Calculated properties

DFT (PBE) predicts that NaCrS2 (P63mc) has a total magnetic moment per atom of 0.00 Bohr magnetons per atom.

HSE06 hybrid DFT gives Na3YF6 (R3) a computed E_g of 8.91 eV.

PBEsol+D3(BJ) gives zinc-blende ZnSe a m_h* (harmonic average over directions) of 0.202 m0. Experiment gives it a hole mass of 0.6 m_e (zincblende, 300 K).

r2SCAN meta-GGA gives Mg₃Pt₃SnGe₂ (I4̄m2) a volumetric mass density of 8.89 g cm⁻³, an energy relative to the most stable decomposition products of 27 meV/atom, a cohesive energy E_c of 4.34 eV per atom and a Fermi-level density of states of 0.43 per eV per atom.